DFT results

crystal, space group, theory, result
C₇H₄F₂O₂, "P2₁/c, monoclinic", r²SCAN+rVV10, average volume of carbon atoms by Bader partitioning 8.9 Å3; average volume of hydrogen atoms by Bader partitioning 4.7 Å3; average volume of oxygen atoms by Bader partitioning 16.4 Å3; average volume of fluorine atoms by Bader partitioning 15.8 Å3
Hf₆AgAs₂, "P6̄2m, hexagonal", r²SCAN, average volume of hafnium atoms by Bader partitioning 17.5 Å3; average volume of silver atoms by Bader partitioning 23.0 Å3; average volume of arsenic atoms by Bader partitioning 24.5 Å3
iron(III) titanate, "Cmc2₁, orthorhombic", r²SCAN+U, average volume of iron atoms by Bader partitioning 8.0 Å3; average volume of titanium atoms by Bader partitioning 7.0 Å3; average volume of oxygen atoms by Bader partitioning 13.7 Å3
LiFe2Cl6, C2, r²SCAN+U+rVV10, average volume of lithium atoms by Bader partitioning 3.7 Å3; average volume of iron atoms by Bader partitioning 12.4 Å3; average volume of chlorine atoms by Bader partitioning 30.7 Å3
Mn₂VTe₄, "C2/m, monoclinic", r²SCAN, average volume of manganese atoms by Bader partitioning 13.4 Å3; average volume of vanadium atoms by Bader partitioning 12.5 Å3; average volume of tellurium atoms by Bader partitioning 34.8 Å3
WMo₂Te₂Se₂S₂, "P3m1, trigonal", r²SCAN+rVV10, average volume of tungsten atoms by Bader partitioning 13.6 Å3; average volume of molybdenum atoms by Bader partitioning 14.5 Å3; average volume of tellurium atoms by Bader partitioning 29.1 Å3; average volume of selenium atoms by Bader partitioning 25.8 Å3; average volume of sulfur atoms by Bader partitioning 22.4 Å3
TiNiIrPt, "Pmmm, orthorhombic", r²SCAN, average volume of titanium atoms by Bader partitioning 8.5 Å3; average volume of nickel atoms by Bader partitioning 10.9 Å3; average volume of iridium atoms by Bader partitioning 17.6 Å3; average volume of platinum atoms by Bader partitioning 17.6 Å3
SrZrAs₂, "R3m, rhombohedral", r²SCAN+rVV10, average volume of strontium atoms by Bader partitioning 19.8 Å3; average volume of zirconium atoms by Bader partitioning 14.7 Å3; average volume of arsenic atoms by Bader partitioning 32.8 Å3